Formula	Space group	System	Functional	Result
In5Ag2Mg4	P2/m, No. 10	(100)-oriented surface, terminated by a half-occupied layer of In, with In and Mg beneath	r²SCAN	outer atoms move out from slab middle (In) 0.18 Å
AuCa2N	Cmcm, No. 63	(021)-oriented surface, CaAu-terminated, with N beneath	r²SCAN	outer atoms move out from slab middle (Ca) -0.11 Å; outer atoms move out from slab middle (Au) 0.00 Å
Mg2SnO4	P4122	(110) surface, ending in half a plane of Mg over MgO2	r²SCAN	outer atoms move out from slab middle (Mg) -0.90 Å
orthorhombic yttrium tungstate	Pbcn, No. 60	(011)-oriented surface, terminated by O (out of 3 O), with O, WO, O, O, O, 2 O (out of 3 O) and O beneath	r²SCAN	outer atoms move out from slab middle (O) -1.84 Å
Ru2Ca4O9	P2_1/c, No. 14	(001)-oriented surface, O-terminated, with O and O beneath	r²SCAN	outer atoms move out from slab middle (O) 0.24 Å
CH5B9Br5Cs	P4/nmm, No. 129	(101)-oriented surface, H-terminated, with H beneath	r2SCAN+rVV10	outer atoms move out from slab middle (H) 0.03 Å
orthorhombic OsB2	Pmmn	(110) surface, ending in B over Os	r²SCAN	outer atoms move out from slab middle (B) -0.07 Å
CdI2-type GeI2	P-3m1	(10-10) surface, ending in I over Ge	r2SCAN+rVV10	outer atoms move out from slab middle (I) -0.04 Å